First-principles data

rhombohedral Co₃RuS₈ in R3̄ by r2SCAN meta-GGA → magnetic moment per formula unit 3.0 μB
trigonal hafnium silicon selenide in P3̄m1 by r²SCAN+rVV10 → total magnetic moment 0.00 μB per formula unit
Hf3TeSe in I4mm by DFT (PBEsol) → total spin moment 0.00 μB per formula unit
cubic Laves phase NbCo₂ by LDA (VWN) (remark: doubtful) → magnetic moment 0.00 μB/formula unit